DFT results

SrLaSn6 in R-3m; DFT-r2SCAN; distance to the convex hull: 47 meV/atom; cohesive energy Ec: 3.62 eV per atom; density of states at the Fermi energy: 0.52 per eV per atom; Sommerfeld constant without mass enhancement: 9.92 mJ/(mol K²); calculated density: 6.84 g/cm^3; E_form (SOC): -0.460 eV per atom
CaAgZn₄ in F4̄3m, #216; DFT-r2SCAN; distance to the convex hull: 69 meV/atom; cohesive energy Ec: 1.99 eV per atom; density of states at the Fermi energy: 0.43 per eV per atom; Sommerfeld constant without mass enhancement: 6.06 mJ/(mol K²); calculated density: 6.67 g/cm^3
W₃Mo in I4/mmm, #139; DFT-r2SCAN; distance to the convex hull: 4 meV/atom; cohesive energy Ec: 7.38 eV per atom; density of states at the Fermi energy: 0.40 per eV per atom; Sommerfeld constant without mass enhancement: 3.76 mJ/(mol K²); calculated density: 16.96 g/cm^3; E_form (SOC): 0.006 eV per atom
spinel magnesium chromite (MgCr2O4); r2SCAN, quasi-harmonic to first order, at constant pressure, with the electrons' part, if any; r2SCAN isobaric heat capacity at 300 K: 125.3 J/(mol K) [observed: heat capacity = 126.8 J/(mol K) (298 K)]